Computed values

Task: estimate the r2SCAN+U result for MgMn2Si4O12 in C2.
Answer: N$_{V}$ (300 K) 1.9e+20 cm^-3, energy separation to the next valence band of the same spin 0.88 eV and energy separation between the spin-up and spin-down valence-band maxima 0.29 eV

Task: estimate the r2SCAN+rVV10 result for Ba$_{4}$KCl$_{10}$ in C2/m.
Answer: N$_{V}$ (300 K) 3.1e+20 cm^-3, energy separation to the next valence band of the same spin 0.34 eV and energy separation between the spin-up and spin-down valence-band maxima 0.29 eV

Q: What does r2SCAN+U+rVV10 give for CoLiNaBr$_{4}$ in I$\bar{4}$?
A: The N$_{V}$ (300 K) is 3.6e+19 cm^-3, the energy separation to the next valence band of the same spin is 0.32 eV and the energy separation between the spin-up and spin-down valence-band maxima is 0.27 eV.

Task: estimate the DFT-r2SCAN result for OsRaF$_{6}$ in R$\bar{3}$m.
Answer: N$_{V}$ (300 K) 1.6e+21 cm^-3 and energy separation between the spin-up and spin-down valence-band maxima 0.66 eV